First-principles data

r2SCAN+U predicts that Bi12FeO20 (I222) has a μ_0M_s of 0.088 T.